According to DFT-r2SCAN, the (101) surface of Co5Ga6 (Immm) (ending in Co over 2 Ga) has a WF of 4.25 eV.